Compound; Symmetry; Case; expt.; Functional; Remark; Result
La2Au4Ga3Ge; P-4m2; -; -; DFT-r2SCAN; metallic, and in good metals electrons carry most of the heat; "B/G ratio 3.15; longitudinal sound velocity 3.67 km s⁻¹; transverse elastic wave velocity vt 1.73 km s⁻¹; mean sound speed 1.95 km s⁻¹; Debye temperature 211 K; lower limit of lattice thermal conductivity 0.52 W/m-K"
Ta2Pd4Ag2Hg; Cm; -; -; vdW-DF; doubtful: it includes the strain energy of another functional's geometry; alloy formation enthalpy from the C2/m parent compounds Ta₂Pd₄Hg₃ and Ta₂Pd₄Ag₃ -18.02 meV/atom
AuInTe₄; C2/m, #12; -; -; MS-B86bl; -; volume per atom 28.4 Å³ per atom
La4Mg; R-3m; -; -; DFT-r2SCAN; -; "La 5d orbital occupancy per atom 2.4; DOS-weighted average of E − EF over occupied La 5d states -0.92 eV; La 4f orbital occupancy per atom 0.1; DOS-weighted average of E − EF over occupied La 4f states -0.55 eV"
TlPbYBr6; P-31c; -; -; r²SCAN+rVV10; -; "Tl 6s orbital occupancy per atom 2.0; VBM-referenced center of mass of the occupied Tl 6s partial DOS -3.42 eV; Tl 6p orbital occupancy per atom 0.8; Pb 6s orbital occupancy per atom 2.0; VBM-referenced center of mass of the occupied Pb 6s partial DOS -6.48 eV; Pb 6p orbital occupancy per atom 1.3"
Ti₂Ni₂Sb; P4/mbm, #127; -; -; DFT-r2SCAN; -; "Ti 3d orbital occupancy per atom 3.0; DOS-weighted average of E − EF over occupied Ti 3d states -2.20 eV; Ni 3d orbital occupancy per atom 8.9; DOS-weighted average of E − EF over occupied Ni 3d states -2.46 eV; Sb 5s orbital occupancy per atom 1.6; DOS-weighted average of E − EF over occupied Sb 5s states -10.83 eV"
HgCd2O3; R-3m; at 300 K; -; DFT-r2SCAN; -; "constant-volume heat capacity 2.37 MJ/(m³ K); percentage ratio of third-order to harmonic forces under classical thermal sampling 20"
YVPt₂Sn₂; Pmn2₁, #31; -; -; DFT-r2SCAN; -; "elastic stiffness constant C44 54.5 GPa; elastic stiffness constant C55 55.9 GPa; elastic stiffness constant C66 43.1 GPa"
Fr₂Ag₂SeS; P2₁/m, #11; -; -; r²SCAN+rVV10; -; "average QTAIM charge of Fr 0.80 e; average QTAIM charge of Ag 0.13 e; average QTAIM charge of Se -0.88 e; average QTAIM charge of S -0.97 e"
alpha-tellurium dioxide; -; -; optical gap = 3.75 eV (α); DFT-HSE06; -; "computed widest gap in the density of states around EF 4.165 eV; computed energy separation between the highest filled and lowest empty states 4.165 eV"
ordered TiIn₀.₈Al₀.₂; P4/mmm, #123; -; -; DFT-r2SCAN; -; "logarithmic volume derivative of the magnetic moment 2.63; bulk modulus 99.8 GPa"
Ni₄Rh₃; C2/m, #12; -; -; DFT-r2SCAN; -; "modulus of elasticity in shear 106 GPa; modulus of elasticity 276 GPa; Poisson's ratio 0.30; volumetric mass density 10.6 g/cm³; bulk modulus 228 GPa; elastic anisotropy index Aᵁ 0.71"